DFT results

Q: What does r2SCAN+U give for MgFeP4O12 (space group C2/c) (at 600 K)?
A: The κph with boundary scattering for 100 nm grains is 1.4 W m-1 K-1 and the heat capacity at constant volume (Cv) is 2.92 MJ/(m³ K).